First-principles data

r2SCAN predicts that LaYSi2 (space group Amm2) has an energy above the hull (EAH) of 40 meV per atom, a cohesive energy Ec of 5.16 eV atom⁻¹, a density of states at the Fermi level of 0.50 per eV per atom, an unenhanced Sommerfeld coefficient γ of 4.76 mJ/(mol K²) and a ρ_calc of 4.93 g/cm^3.
r2SCAN gives tetragonal TiMo3 (space group P4/mmm) a lowest zone-centre optic mode frequency (negative when imaginary) of 188.0 cm-1, an average linear CTE at room temperature of 6.148 ppm/K, a basal-plane linear expansion coefficient α⊥ at room temperature of 6.085 ppm/K, a linear thermal expansion coefficient parallel to the c axis at room temperature of 6.274 ppm/K, an average Grüneisen parameter at room temperature of 1.700 and a Cp at room temperature of 95.08 J/(mol K).
r2SCAN predicts that CrMnRhGa (space group F-43m) has an energy above the hull (EAH) of 0.0 meV per atom, a cohesive energy Ec of 4.19 eV atom⁻¹, a density of states at the Fermi level of 0.37 per eV per atom, an unenhanced Sommerfeld coefficient γ of 3.48 mJ/(mol K²) and a ρ_calc of 8.41 g/cm^3.
r2SCAN+rVV10 predicts that amorphous Ge37Sb19Se44 (remark: a learned potential made the glass) has a vibrational entropy at 300 K of 4.96 k_B per atom and a vibrational zero-point energy of 25.4 meV per atom.
PBEsol+DMFT predicts that LaPdIn2 (space group Cmcm) has an electronic specific heat coefficient Cel/T of 7.256 mJ/(mol K²).
r2SCAN+rVV10 gives hexagonal WSeS (space group P-6m2) a vibrational entropy at 50 K of 6.0 J/(mol K), a vibrational entropy at 100 K of 21.6 J/(mol K), a vibrational entropy at 200 K of 54.0 J/(mol K), a vibrational entropy at 298 K of 78.9 J/(mol K), a vibrational entropy at 600 K of 128.1 J/(mol K) and a vibrational entropy at 1000 K of 165.6 J/(mol K).
PBEsol+DMFT gives Ti2Pt (space group I4/mmm) an electronic specific heat coefficient Cel/T of 4.233 mJ/(mol K²).
r2SCAN predicts that tetragonal MnCo3 (space group P4/mmm) has an energy above the hull (EAH) of 0.0 meV per atom, a cohesive energy Ec of 4.48 eV atom⁻¹, a density of states at the Fermi level of 0.47 per eV per atom, an unenhanced Sommerfeld coefficient γ of 4.44 mJ/(mol K²) and a ρ_calc of 8.35 g/cm^3.
r2SCAN gives W76Al18Nb6 metallic glass (at.%) (remark: a learned potential made the glass; some cells are partly ordered) a vibrational entropy at 300 K of 4.20 k_B per atom and a vibrational zero-point energy of 31.1 meV per atom.
PBEsol+DMFT predicts that MoN (space group P63/mmc) has an electronic specific heat coefficient Cel/T of 1.934 mJ/(mol K²).
r2SCAN gives orthorhombic MgPdIr2O6 (space group Cmmm) an energy above the hull (EAH) of 91 meV per atom, a cohesive energy Ec of 4.90 eV atom⁻¹, a density of states at the Fermi level of 0.41 per eV per atom, an unenhanced Sommerfeld coefficient γ of 9.7 mJ/(mol K²), a ρ_calc of 9.09 g/cm^3 and a formation energy with SOC of -1.212 eV atom⁻¹.
a learned potential, harmonic, on a structure that the potential relaxed and DFT didn't gives orthorhombic Ba6Pt2TlBi (space group Amm2) a MLIP ratio of the top to the bottom of the first phonon gap (1 if gapless) of 1, a ZPE (MLIP) of 12.5 meV per atom and a S_vib (298 K, MLIP) of 552 J/(mol K).
r2SCAN, harmonic gives tetragonal Sc2MgGe2 (space group P4/mbm) a high-to-low edge ratio of the lowest-lying vibrational band gap at the r2SCAN level (1 if no gap opens) of 1, a vibrational zero-point energy at the r²SCAN level of 35.4 meV per atom and a r2SCAN vibrational entropy at 298 K of 147.0 J/(mol K).
r2SCAN predicts that tetragonal BaIrIn6 (space group P4/mmm) has an energy above the hull (EAH) of 29 meV per atom, a cohesive energy Ec of 3.35 eV atom⁻¹, a density of states at the Fermi level of 0.35 per eV per atom, an unenhanced Sommerfeld coefficient γ of 6.48 mJ/(mol K²), a ρ_calc of 8.06 g/cm^3 and a formation energy with SOC of -0.410 eV atom⁻¹.
r2SCAN predicts that tetragonal Ca2Ru3CuGe4 (space group P-4m2) has an energy above the hull (EAH) of 40 meV per atom, a cohesive energy Ec of 4.73 eV atom⁻¹, a density of states at the Fermi level of 0.56 per eV per atom, an unenhanced Sommerfeld coefficient γ of 13.1 mJ/(mol K²) and a ρ_calc of 6.85 g/cm^3.
r2SCAN, harmonic, at constant volume gives cubic ZrRu3C (space group Pm-3m) a r²SCAN-calculated harmonic lattice heat capacity Cv at 298 K of 106.5 J/(mol K).